Within r²SCAN+U, Cs4MnF6 (space group R-3c, #167) is found to have a field gradient Vzz (Mn) of 0.146 ×10²¹ V/m², a field gradient's asymmetry (Mn) of 0.00, a quadrupole coupling size (Mn) of 1.16 MHz, a highest NQR line (Mn) of 0.349 MHz, a field gradient Vzz (F) of 3.72 ×10²¹ V/m² and a field gradient's asymmetry (F) of 0.16.
Within r²SCAN, MnCuGaAl (space group Pmmm, #47) is found to have a field gradient Vzz (Al) of 1.44 ×10²¹ V/m², a field gradient's asymmetry (Al) of 0.65, a quadrupole coupling size (Al) of 5.12 MHz and a highest NQR line (Al) of 1.44 MHz.
Sc2Zn16Al (space group R3m, #160) was studied in r²SCAN, where its field gradient Vzz (Al) equals -2.01 ×10²¹ V/m², its field gradient's asymmetry (Al) equals 0.00, its quadrupole coupling size (Al) equals 7.12 MHz and its highest NQR line (Al) equals 2.14 MHz.
Within r²SCAN+rVV10, RbPbYO3 (space group P21/m) is found to have a field gradient Vzz (Y) of 9.72 ×10²¹ V/m² and a field gradient's asymmetry (Y) of 0.08.
LaYRhGe (space group Amm2, #38) was studied in r²SCAN, where its field gradient Vzz (Rh) equals 17.6 ×10²¹ V/m², its field gradient's asymmetry (Rh) equals 0.85, its field gradient Vzz (Ge) equals -3.89 ×10²¹ V/m², its field gradient's asymmetry (Ge) equals 0.67, its quadrupole coupling size (Ge) equals 18.4 MHz and its highest NQR line (Ge) equals 2.96 MHz.
Within r²SCAN, CdGe(PO4)2 (space group C2/m) is found to have a field gradient Vzz (Cd) of -14.3 ×10²¹ V/m², a field gradient's asymmetry (Cd) of 0.70, a field gradient Vzz (Ge) of -5.20 ×10²¹ V/m², a field gradient's asymmetry (Ge) of 0.36, a quadrupole coupling size (Ge) of 24.7 MHz and a highest NQR line (Ge) of 4.07 MHz.
Sr2AgZnF8 (space group P-1, #2) was studied in r²SCAN, where its field gradient Vzz (Ag) equals -10.2 ×10²¹ V/m², its field gradient's asymmetry (Ag) equals 0.36, its field gradient Vzz (Sr) equals 0.68 ×10²¹ V/m², its field gradient's asymmetry (Sr) equals 0.98, its quadrupole coupling size (Sr) equals 5.02 MHz and its highest NQR line (Sr) equals 0.768 MHz.
Within r²SCAN, FrCu(SO4)2 (space group P-1) is found to have a field gradient Vzz (Fr) of 23.1 ×10²¹ V/m², a field gradient's asymmetry (Fr) of 0.70, a field gradient Vzz (Cu) of -15.7 ×10²¹ V/m², a field gradient's asymmetry (Cu) of 0.01, a quadrupole coupling size (Cu) of 83.3 MHz and a highest NQR line (Cu) of 41.7 MHz.
K5Cd3F12 (space group P-62m) was studied in r²SCAN, where its field gradient Vzz (Cd) equals 6.71 ×10²¹ V/m² and its field gradient's asymmetry (Cd) equals 0.39.
BiTaO4 (space group I41/a, #88) was studied in r²SCAN, where its field gradient Vzz (Bi) equals -0.32 ×10²¹ V/m², its field gradient's asymmetry (Bi) equals 0.00, its quadrupole coupling size (Bi) equals 3.26 MHz, its highest NQR line (Bi) equals 0.543 MHz, its field gradient Vzz (Ta) equals 17.6 ×10²¹ V/m² and its field gradient's asymmetry (Ta) equals 0.00.
Within r²SCAN, Ta2V3Ga (space group R-3m, #166) is found to have a field gradient Vzz (Ta) of -5.12 ×10²¹ V/m², a field gradient's asymmetry (Ta) of 0.00, a quadrupole coupling size (Ta) of 393 MHz, a highest NQR line (Ta) of 84.2 MHz, a field gradient Vzz (V) of 3.09 ×10²¹ V/m² and a field gradient's asymmetry (V) of 0.47.
Mg2In5 (space group P4/mbm) was studied in r²SCAN, where its field gradient Vzz (Mg) equals 0.55 ×10²¹ V/m², its field gradient's asymmetry (Mg) equals 0.22, its quadrupole coupling size (Mg) equals 2.63 MHz and its highest NQR line (Mg) equals 0.781 MHz.
Cs4ZnP2 (space group R-3m, #166) was studied in r²SCAN+rVV10, where its field gradient Vzz (Zn) equals -17.3 ×10²¹ V/m², its field gradient's asymmetry (Zn) equals 0.00, its quadrupole coupling size (Zn) equals 51.0 MHz, its highest NQR line (Zn) equals 15.3 MHz, its field gradient Vzz (P) equals 1.71 ×10²¹ V/m² and its field gradient's asymmetry (P) equals 0.00.
Within r²SCAN, Sc2FeRh5B2 (space group P4/mbm, #127) is found to have a field gradient Vzz (Sc) of -1.62 ×10²¹ V/m², a field gradient's asymmetry (Sc) of 0.84, a quadrupole coupling size (Sc) of 8.60 MHz, a highest NQR line (Sc) of 1.70 MHz, a field gradient Vzz (Fe) of -0.39 ×10²¹ V/m² and a field gradient's asymmetry (Fe) of 0.00.
Sc4Co3Au (space group P4/mmm, #123) was studied in r²SCAN, where its field gradient Vzz (Sc) equals -0.08 ×10²¹ V/m², its quadrupole coupling size (Sc) equals 0.409 MHz and its highest NQR line (Sc) equals 0.087 MHz.
BaPdPtAl5 (space group Imm2, #44) was studied in r²SCAN, where its field gradient Vzz (Ba) equals 11.7 ×10²¹ V/m², its field gradient's asymmetry (Ba) equals 0.39, its quadrupole coupling size (Ba) equals 67.0 MHz, its highest NQR line (Ba) equals 34.3 MHz and its field gradient Vzz (Pd) equals 1.03 ×10²¹ V/m².
HfRhAu2 (space group Pmmn) was studied in r²SCAN, where its field gradient Vzz (Hf) equals 9.64 ×10²¹ V/m², its field gradient's asymmetry (Hf) equals 0.75, its quadrupole coupling size (Hf) equals 786 MHz, its highest NQR line (Hf) equals 158 MHz, its field gradient Vzz (Rh) equals 14.0 ×10²¹ V/m² and its field gradient's asymmetry (Rh) equals 0.38.
FeZrSbO6 (space group P312, #149) was studied in r²SCAN+U, where its field gradient Vzz (Sb) equals 2.71 ×10²¹ V/m², its field gradient's asymmetry (Sb) equals 0.00, its quadrupole coupling size (Sb) equals 35.6 MHz, its highest NQR line (Sb) equals 10.7 MHz, its field gradient Vzz (O) equals -7.26 ×10²¹ V/m² and its field gradient's asymmetry (O) equals 0.93.
Within r²SCAN+U, CrV2O6 (space group P42/mnm) is found to have a field gradient Vzz (Cr) of 1.72 ×10²¹ V/m², a field gradient's asymmetry (Cr) of 0.29, a quadrupole coupling size (Cr) of 6.24 MHz, a highest NQR line (Cr) of 3.16 MHz, a field gradient Vzz (V) of 3.81 ×10²¹ V/m² and a field gradient's asymmetry (V) of 0.47.
Within r²SCAN, TiNiZn3 (space group Pm-3m) is found to have a field gradient Vzz (Ti) of 3.15 ×10²¹ V/m², a field gradient's asymmetry (Ti) of 0.00, a quadrupole coupling size (Ti) of 18.8 MHz, a highest NQR line (Ti) of 4.04 MHz, a field gradient Vzz (Ni) of 1.36 ×10²¹ V/m² and a field gradient's asymmetry (Ni) of 0.00.
Pt8As (space group I4/mmm) was studied in r²SCAN, where its field gradient Vzz (As) equals -0.33 ×10²¹ V/m², its field gradient's asymmetry (As) equals 0.00, its quadrupole coupling size (As) equals 2.49 MHz and its highest NQR line (As) equals 1.25 MHz.
Pd3AgB (space group Amm2, #38) was studied in r²SCAN, where its field gradient Vzz (Ag) equals 3.10 ×10²¹ V/m², its field gradient's asymmetry (Ag) equals 0.25, its field gradient Vzz (B) equals 0.29 ×10²¹ V/m², its field gradient's asymmetry (B) equals 0.75, its quadrupole coupling size (B) equals 0.284 MHz and its highest NQR line (B) equals 0.155 MHz.
La4AsNSe2 (space group P2/m) was studied in r²SCAN+rVV10, where its field gradient Vzz (As) equals 1.13 ×10²¹ V/m², its field gradient's asymmetry (As) equals 0.09, its quadrupole coupling size (As) equals 8.51 MHz, its highest NQR line (As) equals 4.26 MHz, its field gradient Vzz (N) equals -0.56 ×10²¹ V/m² and its field gradient's asymmetry (N) equals 0.20.
La3Mg3Ir2In (space group P-62m) was studied in r²SCAN, where its field gradient Vzz (La) equals -9.06 ×10²¹ V/m², its quadrupole coupling size (La) equals 45.1 MHz, its highest NQR line (La) equals 9.65 MHz, its field gradient Vzz (Mg) equals -0.35 ×10²¹ V/m² and its field gradient's asymmetry (Mg) equals 0.50.
Within r²SCAN, Y2Fe3 (space group Cmce) is found to have a field gradient Vzz (Y) of 5.06 ×10²¹ V/m² and a field gradient's asymmetry (Y) of 0.58.
Within r²SCAN+rVV10, Fr3RhO3 (space group P21/m, #11) is found to have a field gradient Vzz (Rh) of -41.2 ×10²¹ V/m² and a field gradient's asymmetry (Rh) of 0.09.
Zr2TiNiPd3As4 (space group Pm, #6) was studied in r²SCAN, where its field gradient Vzz (Ti) equals -1.51 ×10²¹ V/m², its field gradient's asymmetry (Ti) equals 0.01, its quadrupole coupling size (Ti) equals 8.99 MHz, its highest NQR line (Ti) equals 1.93 MHz, its field gradient Vzz (Ni) equals -1.84 ×10²¹ V/m² and its field gradient's asymmetry (Ni) equals 0.82.
Within r²SCAN, Zr3NiO (space group Cmcm) is found to have a field gradient Vzz (Ni) of -5.29 ×10²¹ V/m², a field gradient's asymmetry (Ni) of 0.77, a quadrupole coupling size (Ni) of 20.7 MHz, a highest NQR line (Ni) of 11.3 MHz, a field gradient Vzz (O) of -1.05 ×10²¹ V/m² and a field gradient's asymmetry (O) of 0.27.
ordered CaIrGa0.5Al1.5 (space group Cm, #8) was studied in r²SCAN, where its field gradient Vzz (Ga) equals 9.18 ×10²¹ V/m², its field gradient's asymmetry (Ga) equals 0.06, its quadrupole coupling size (Ga) equals 38.0 MHz and its highest NQR line (Ga) equals 19.0 MHz.
Within r²SCAN, Y2ZnB2 (space group Cmmm, #65) is found to have a field gradient Vzz (B) of -1.09 ×10²¹ V/m², a field gradient's asymmetry (B) of 0.39, a quadrupole coupling size (B) of 1.07 MHz and a highest NQR line (B) of 0.546 MHz.
NaSn2VCl8 (space group P2/m, #10) was studied in r²SCAN+U+rVV10, where its field gradient Vzz (V) equals -6.52 ×10²¹ V/m², its field gradient's asymmetry (V) equals 0.66, its quadrupole coupling size (V) equals 8.19 MHz and its highest NQR line (V) equals 1.67 MHz.
Within r²SCAN+rVV10, C14H20CuN10O8 (space group P-1) is found to have a field gradient Vzz (Cu) of -13.3 ×10²¹ V/m², a field gradient's asymmetry (Cu) of 0.01, a quadrupole coupling size (Cu) of 70.8 MHz and a highest NQR line (Cu) of 35.4 MHz.